DFT results

Mo3WO12 in Cm (+2.4% biaxial strain in the (001) plane, other dimensions held) was studied in HISS, where its calculated band gap equals 3.40 eV.

Within r²SCAN, Gd$_5$Si$_4$ in Pnma is found to have a reflectance (450 nm) of 45 %, a reflectance (550 nm) of 46 %, a reflectance (633 nm) of 45 % and a reflectance (650 nm) of 45 %.